Simulation summary

Hf₂ZrPt₉ (space group P4/mmm); DFT-r2SCAN; hafnium 5d occupation number per atom: 2.9; Hf 5d-band center vs. E_F (occupied states): -4.78 eV; zirconium 4d occupation number per atom: 2.9; Zr 4d-band center vs. E_F (occupied states): -4.65 eV; platinum 5d occupation number per atom: 8.9; Pt 5d-band center vs. E_F (occupied states): -4.48 eV
SiO2 (space group P1); DFT-r2SCAN; silicon 3p occupation number per atom: 0.9; VBM-referenced center of mass of the occupied Si 3p partial DOS: -4.56 eV; oxygen 2p occupation number per atom: 5.2; VBM-referenced center of mass of the occupied O 2p partial DOS: -2.68 eV
MgNb₃Ru₄ (space group I4/mmm); DFT-r2SCAN; niobium 4d occupation number per atom: 4.0; Nb 4d-band center vs. E_F (occupied states): -3.54 eV; ruthenium 4d occupation number per atom: 7.4; Ru 4d-band center vs. E_F (occupied states): -3.31 eV
Y₂RhCu₃Ge₄ (space group P4̄m2); DFT-r2SCAN; germanium 4s occupation number per atom: 1.4; Ge 4s-band center vs. E_F (occupied states): -9.10 eV; germanium 4p occupation number per atom: 3.1; Ge 4p-band center vs. E_F (occupied states): -3.60 eV
La₂PtZn₇ (space group P4̄m2); DFT-r2SCAN; zinc 3d occupation number per atom: 10; Zn 3d-band center vs. E_F (occupied states): -7.34 eV
ordered CdTe₀.₇₅S₀.₂₅ (space group Pmn2₁); r²SCAN+rVV10; cadmium 4d occupation number per atom: 10; VBM-referenced center of mass of the occupied Cd 4d partial DOS: -8.21 eV; tellurium 5s occupation number per atom: 1.9; VBM-referenced center of mass of the occupied Te 5s partial DOS: -10.67 eV; tellurium 5p occupation number per atom: 5.1; VBM-referenced center of mass of the occupied Te 5p partial DOS: -1.86 eV
SrPd₂Ga₃ (space group P6/mmm); DFT-r2SCAN; palladium 4d occupation number per atom: 9.3; Pd 4d-band center vs. E_F (occupied states): -3.30 eV; gallium 4s occupation number per atom: 1.1; Ga 4s-band center vs. E_F (occupied states): -6.69 eV; gallium 4p occupation number per atom: 2.3; Ga 4p-band center vs. E_F (occupied states): -3.16 eV
Mg₅RhAg (space group P4/mmm); DFT-r2SCAN; rhodium 4d occupation number per atom: 9.1; Rh 4d-band center vs. E_F (occupied states): -2.14 eV; silver 4d occupation number per atom: 9.9; Ag 4d-band center vs. E_F (occupied states): -5.35 eV
KAc4F13 (space group I-4); DFT-r2SCAN; fluorine 2p occupation number per atom: 5.6; VBM-referenced center of mass of the occupied F 2p partial DOS: -1.26 eV
NbPd₁₂Al₃ (space group P4/mmm); DFT-r2SCAN; niobium 4d occupation number per atom: 3.9; Nb 4d-band center vs. E_F (occupied states): -3.29 eV; palladium 4d occupation number per atom: 9.3; Pd 4d-band center vs. E_F (occupied states): -2.98 eV; aluminum 3p occupation number per atom: 1.9; Al 3p-band center vs. E_F (occupied states): -3.89 eV
Ac₂CdN₂Br₂ (space group C2/m); r²SCAN+rVV10; nitrogen 2p occupation number per atom: 4.0; VBM-referenced center of mass of the occupied N 2p partial DOS: -0.88 eV; bromine 4p occupation number per atom: 5.4; VBM-referenced center of mass of the occupied Br 4p partial DOS: -3.10 eV
Y₂CoIrGa₄ (space group Amm2); DFT-r2SCAN; yttrium 4d occupation number per atom: 2.1; Y 4d-band center vs. E_F (occupied states): -2.56 eV; cobalt 3d occupation number per atom: 7.9; Co 3d-band center vs. E_F (occupied states): -1.59 eV; iridium 5d occupation number per atom: 8.1; Ir 5d-band center vs. E_F (occupied states): -2.79 eV
Hf2Pd2In (space group P4/mbm); DFT-r2SCAN; hafnium 5d occupation number per atom: 2.9; Hf 5d-band center vs. E_F (occupied states): -2.67 eV; palladium 4d occupation number per atom: 9.1; Pd 4d-band center vs. E_F (occupied states): -4.13 eV; indium 5s occupation number per atom: 1.1; In 5s-band center vs. E_F (occupied states): -6.13 eV
CrHf₂S₄ (space group C2/m); DFT-r2SCAN; chromium 3d occupation number per atom: 4.9; Cr 3d-band center vs. E_F (occupied states): -2.34 eV; hafnium 5d occupation number per atom: 2.9; sulfur 3p occupation number per atom: 4.6; S 3p-band center vs. E_F (occupied states): -4.89 eV
Sr₂Ag₂AsP (space group P6̄m2); DFT-r2SCAN; silver 4d occupation number per atom: 9.8; VBM-referenced center of mass of the occupied Ag 4d partial DOS: -5.53 eV; arsenic 4s occupation number per atom: 1.7; VBM-referenced center of mass of the occupied As 4s partial DOS: -11.29 eV; arsenic 4p occupation number per atom: 4.7; VBM-referenced center of mass of the occupied As 4p partial DOS: -2.80 eV
HgB4O6F2 (space group P-1); DFT-r2SCAN; mercury 5d occupation number per atom: 9.9; VBM-referenced center of mass of the occupied Hg 5d partial DOS: -4.26 eV; boron 2p occupation number per atom: 1.0; VBM-referenced center of mass of the occupied B 2p partial DOS: -5.17 eV; oxygen 2p occupation number per atom: 4.9; VBM-referenced center of mass of the occupied O 2p partial DOS: -3.11 eV